DFT results

SCAN+rVV10 run on Ga4TeSeS2 (space group Cm) finished: volume = 24.9 Å³/atom
r2SCAN+rVV10 run on Mo2AsS2 (space group #11) finished: density of states within about 0.2 eV of the Fermi level = 0.321 states/eV per atom
optB88-vdW run on HfZrRuRh (space group F-43m), (110) surface, 9.1 Å film finished: work function = 4.47 eV
DFT (r2SCAN) run on Ni3In2Te2 (space group R-3m) finished: nearest neighbours (Ni–Te) = 2.44 Å, nearest neighbours (Ni–In) = 2.74 Å
DFT (r2SCAN) run on BaSb2O6 (space group Fddd) finished: mean Bader charge (Ba) = 1.70 e, mean Bader charge (Sb) = 3.02 e, mean Bader charge (O) = -1.29 e
r2SCAN+U run on BaCaCoF6 (space group P-31c) (remark: has imaginary modes; without LO-TO splitting) finished: highest zone-center phonon = 453 cm-1
hybrid DFT (HSE06) run on Li3BiZn2O6 (space group #12) finished: volume = 10.0 Å³/atom
DFT (r2SCAN) run on Sr2Sn3O8 (space group P63mc), at 300 K finished: median free path (heat carriers) = 39 nm, median speed (heat carriers) = 2.4 km/s, median lifetime (heat carriers) = 15 ps
DFT (r2SCAN) run on La2OSe2 (space group #14) finished: mean Bader basin volume (La) = 20.9 Å³, mean Bader basin volume (O) = 14.4 Å³, mean Bader basin volume (Se) = 33.9 Å³
r2SCAN+rVV10 with HSE06 band edges run on SrThBr6 (space group #51), thulium atom occupying a thorium lattice site (Tm_Th) (remark: further charges may be stable; 4f levels left out) finished: transition level above valence band (0/-1) = 0.97 eV, transition level below conduction band (0/-1) = 2.84 eV
hybrid DFT (HSE06) run on HgCd4S5 (space group #160) finished: calculated least direct gap = 1.54 eV
hybrid DFT (HSE06) run on HgAs2O6 (space group P-31m) finished: calculated band gap = 2.60 eV
HSE06 with spin–orbit coupling run on ZnTe/ZnxCd1−xSe (x = 0.0625) heterojunction (substrate: ZnTe(001)) finished: electron barrier from the first layer into the second = -1.348 eV, hole barrier from the first layer into the second = 0.776 eV, calculated first layer's gap = 1.989 eV, calculated second layer's gap = 1.418 eV
DFT (r2SCAN) run on Ca2Ni3RhSb4 (space group #115) finished: interband ε2 (3 eV) = 8.7, interband ε2 (5 eV) = 7.3
r2SCAN+rVV10 shifted to the HSE06 gap run on KInSiSe2S (space group #12) finished: refractive index at long wavelengths = 2.49, electronic permittivity = 6.21, refractive index at 589 nm = 2.82, birefringence at long wavelengths = 0.111, birefringence at 589 nm = 0.251, onset of direct absorption at 1 per μm = 2.38 eV
r2SCAN+rVV10 run on film of L12 ScRh3 (100) on tetragonal SrS2 (001) (remark: this method failed a lab check: work of separation) finished: work of separation = 3.31 J/m²
PET-MAD-S 1.6 (machine-learned potential) run on ScAl6GaAs8 (space group #156) finished: volume = 23.6 Å³/atom
DFT (r2SCAN) run on tetragonal GeO2, aluminum–nitrogen defect pair (Al_Ge–N_O) (remark: Al_Ge–N_O(+3) has rearranged away from the named sites) finished: metastable transition level above valence band (+3/+2) = 0.61 eV
DFT (r2SCAN) run on PdAs (space group #62) finished: volume = 17.3 Å³/atom
DFT (r2SCAN) run on PdCuZn (space group #107) finished: states at the Fermi level = 0.36 per eV per atom
HSE06 with spin–orbit coupling run on AlAs1−xPx (x = 0.5625)/GaAs1−xPx (x = 0.4375) heterojunction (substrate: GaAs(001)) finished: electron barrier from the first layer into the second = 0.411 eV, hole barrier from the first layer into the second = -0.641 eV, calculated first layer's gap = 1.90 eV, calculated second layer's gap = 1.67 eV
DFT (r2SCAN) run on Ta4Nb2C5 (space group #12) finished: width of hyperbolic range = 0.00 eV, mean interband ε2 from 800 to 2500 nm = 44
DFT (r2SCAN) run on HfZrNi6 (space group #194) finished: nearest neighbours (Ni–Ni) = 2.45 Å, nearest neighbours (Zr–Ni) = 2.61 Å, nearest neighbours (Hf–Ni) = 2.62 Å
r2SCAN+rVV10 with HSE06 band edges run on Hg2As3Br (space group #15), oxygen atom occupying a bromine lattice site (O_Br) finished: zero phonon line (hole capture at charge -1) = 0.79 eV, relaxation energy (hole capture at charge -1) = 0.27 eV, mean phonon energy (hole capture at charge -1) = 11 meV, lower bound on the Huang Rhys factor (hole capture at charge -1) = 25.9, classical barrier to nonradiative capture (hole capture at charge -1) = 0.24 eV, emission peak if radiative (hole capture at charge -1) = 0.51 eV